We ran r2SCAN+rVV10 on SrAgScTe3 (space group P21/m, #11) and found that its gap slope with pressure is -44.9 meV/GPa, its theoretical gap slope with log volume is 1.78 eV, its theoretical least direct gap slope with log volume is 0.92 eV and its hydrostatic bulk modulus is 39.6 GPa.
When Sr3MgIrO6 (space group R-3c, #167) is calculated with HSE06, the electron mass in the lightest direction is 8.1 m_e, the electron mass in the heaviest direction is 8.6 m_e, the electron density of states mass is 5.9 m_e, the effective density of conduction states at 300 K is 3.6e+20 per cm³, the hole mass is 2.3 m_e and the hole mass in the lightest direction is 1.3 m_e.
When free holes in Cs3SiF7 (space group P4/mbm, #127) is calculated with r2SCAN with spin–orbit coupling, the highest power factor over relaxation time (300 K) is 36 ×10¹⁰ W/(m K² s), the highest power factor over relaxation time (600 K) is 46 ×10¹⁰ W/(m K² s) and the highest power factor over relaxation time (900 K) is 48 ×10¹⁰ W/(m K² s).
We ran r2SCAN+U on FeAl2(PO4)3 (space group P1) and found that its net magnetic moment is 0.00 μB/atom.
We ran r2SCAN+U on MgMo2O2(PO4)2 (space group P-1) (at 300 K) and found that its median free path (heat carriers) is 19 nm, its median speed (heat carriers) is 3.5 km/s and its median lifetime (heat carriers) is 5.7 ps.
We ran r2SCAN on YSc3Mg2 (space group P4/mmm) and found that its shear modulus is 27.6 GPa, its Young's modulus is 69.6 GPa, its Poisson ratio is 0.26, its density is 2.98 g/cm³, its hydrostatic bulk modulus is 48.7 GPa and its universal anisotropy index is 3.8.
We ran HSE06 on the Ti3TaO8(0 0 1) surface (space group P2, #3) (top layer 2 O, then Ti, Ti, 2 O, 2 O and Ta, from the bulk band edges) and found that its surface electron affinity is 3.54 eV.
When HgZn4S4Te (space group R3m) is calculated with HSE06, the theoretical band gap is 0.85 eV.